- YTh3P4 (Pm-3m): r2SCAN meta-GGA Bader partial charge averaged over Y sites 1.81 e, Bader partial charge averaged over Th sites 1.92 e, Bader partial charge averaged over P sites -1.90 e
- a-W63Ti19Al18 (at.%): r2SCAN meta-GGA (remark: a learned potential made the glass; some cells are partly ordered; not converged) S(300 K) 3.8 μV/K
- Fe2Rh5Pt5 (C2/m): r2SCAN meta-GGA N(E_F) with SOC 0.90 per eV per atom, cohesive energy per atom with spin-orbit coupling (SOC) 5.26 eV/atom
- (10-10) KRhSe2 surface (P-3m1), film 13.2 angstroms in thickness: HISS+SOC surface electron affinity (EA) 2.86 eV
- Y2ScSn2 (P4/mbm): r2SCAN meta-GGA logarithmic volume derivative of the magnetic moment 2.71, modulus of hydrostatic compression 70.9 GPa
- C12H16INO2S (P2_1): r2SCAN+rVV10 electric field gradient V_zz at N -10.9 ×10²¹ V/m², η_Q(N) 0.12, absolute value of eQV_zz/h at the nitrogen nucleus 5.38 MHz, highest zero-field quadrupole resonance frequency of the N nuclei 4.19 MHz, electric field gradient V_zz at S 3.50 ×10²¹ V/m², η_Q(S) 0.01
- C17H12ClNO5 (P-1): r2SCAN+rVV10 formation energy per atom -0.27 eV/atom
- CsSbO2 (C2/c): r2SCAN meta-GGA Bader partial charge averaged over Cs sites 0.85 e, Bader partial charge averaged over Sb sites 1.80 e, Bader partial charge averaged over O sites -1.32 e
- (100) GeSiS3 surface (P2_1/c), outermost layer S, subsurface Si, from the bulk band edges: HSE06 hybrid DFT surface electron affinity (EA) 3.46 eV
- ordered Zr0.5Ti0.5Ni2Al (P4/mmm): r2SCAN meta-GGA DOS within ~0.4 eV of E_F 0.697 states/eV per atom
- CdSbS2Br (C2/m), electrons as charge carriers: HSE06 with spin–orbit coupling maximum S²σ/τ at room temperature 13 ×10¹⁰ W/(m K² s), maximum S²σ/τ at 600 K 26 ×10¹⁰ W/(m K² s), maximum S²σ/τ at 900 K 34 ×10¹⁰ W/(m K² s)
- ML WSSe (Se side down) on a Cu(100) electrode: r2SCAN+rVV10 ideal work of separation (unrelaxed) 0.836 J/m^2, interlayer spacing at the contact 2.481 Å, contact work function 4.664 eV, VL shift on addition of the two-dimensional layer 0.196 eV
- Li2CeAcTe4 (P2/m): HSE06 hybrid DFT computed bandgap energy 1.72 eV
- LaMg11Rh (C2/m): r2SCAN meta-GGA reflectance at a wavelength of 450 nm 62 %, reflectance at a wavelength of 550 nm 68 %, reflectance at a wavelength of 633 nm 71 %, reflectance at a wavelength of 650 nm 71 %
- (010) Ba2SiS4 surface (Pnma), outermost layer a half layer of S, subsurface Ba2SiS2: r2SCAN+rVV10 surface energy per unit area 0.54 J/m^2
- CuFeAsO6 (C2/c): r2SCAN+U K_0 140 GPa
- HfNbWC3 (P3m1): r2SCAN meta-GGA DOS within ~0.4 eV of E_F 0.332 states/eV per atom
- ordered Mg0.75Cd0.25Te (P-43m), Te-on-Cd antisite defect (Te_Cd), at the chemical potential limit most favorable to the defect: r2SCAN+rVV10 with HSE06 band edges formation energy at the VBM for charge state +3 1.39 eV, formation energy at the VBM for charge state +2 0.45 eV, formation energy at the VBM for charge state +1 0.84 eV, formation energy at the VBM for charge state 0 1.66 eV, formation energy at the VBM for charge state -1 3.60 eV, formation energy at the VBM for charge state -2 5.57 eV
- NaCu2VS4 (P-42m): HSE06 hybrid DFT formation energy per atom -0.86 eV/atom
- SiS2 (P2_1/c), substitutional F impurity at the S site (F_S), at (0.25, 0.14, 0.49) on a 4e lattice site: r2SCAN+rVV10 with HSE06 band edges ZPL energy for hole capture by the 0 charge state 2.12 eV, d_FC (hole capture, initial charge state 0) 1.07 eV, average phonon energy ⟨ħω⟩ for hole trapping at a defect of charge 0 32 meV, lower-bound estimate of the Huang–Rhys parameter S for hole trapping in charge state 0 32.9, classical activation energy for non-radiative capture of a hole by the defect with charge 0 0.26 eV, emission maximum assuming radiative hole capture by a center of charge 0 1.05 eV
- TiCrCo2 (P4/mmm): DFT-LDA DOS within ~0.4 eV of E_F 0.872 states/eV per atom, degree of spin polarisation around E_F 38.62 %, largest atomic spin magnetic moment 2.268 μ_B
- Ru2HfSn (P4/mmm): r2SCAN meta-GGA volume-normalised absorption cross-section of a small spherical particle in water over 400–700 nm 7.8 μm²/μm³, volume-normalised absorption cross-section of a small spherical particle in water over 700–1350 nm 4.5 μm²/μm³
- PdAuO2 (P2/m): r2SCAN+rVV10 formation energy per atom -0.34 eV/atom
- CuFeI2Cl2 (P1): r2SCAN+U+rVV10 shifted to the HSE06 gap refractive index at 589 nm for light polarized at 23° to b 2.63, principal refractive index at 589 nm (9° from a) 3.05, index of refraction at 589 nm for light polarized 49° from the c-axis 3.77
- ZrFeRh4Zn2 (P4/mmm): r2SCAN meta-GGA local magnetic moment on Zr -0.10 μ_B, local magnetic moment on Fe 3.42 μ_B, local magnetic moment on Rh 0.34 μ_B
- Hf5Ga2Sb (I4/mcm): r2SCAN meta-GGA mean Bader basin volume V_Bader of Hf 17.6 Å³, mean Bader basin volume V_Bader of Ga 21.4 Å³, mean Bader basin volume V_Bader of Sb 29.2 Å³
- ordered Mg2Zn0.5Hg0.5As2 (P3m1), superlattice, 1/1 stacking: PET-OMat-S (machine-learned potential) K_0 54 GPa
- ordered NaBr0.5Cl0.5 (R-3m): r2SCAN meta-GGA distance to the convex hull 6 meV/atom, cohesive energy 3.14 eV/atom, mass density 2.78 g/cm^3
- MgAl2Zr7N11 (Cm), wavelength: 555, thickness: 200: r2SCAN, for the best-conducting or the mean polarisation (remark: above a zero of ε1 at 1.72 eV that is too damped to count) first plasmon energy E_p (best-conducting or mean polarisation) 15.55 eV
- C2NbMo3 (P-3m1): vdW-DF-cx DOS within ~0.4 eV of E_F 0.458 states/eV per atom
- BaSn2VF8 (P-1): r2SCAN+U avg. on-site spring constant k of Ba 87 N/m, avg. on-site spring constant k of Sn 174 N/m, avg. on-site spring constant k of V 223 N/m, avg. on-site spring constant k of F 83 N/m
- AgCu2SbS4 (I-42m): r2SCAN meta-GGA S11 + S12 at 0 K 15.4 1/TPa, compliance coefficient S13 (0 K) -10.6 1/TPa, compliance coefficient S33 (0 K) 26.4 1/TPa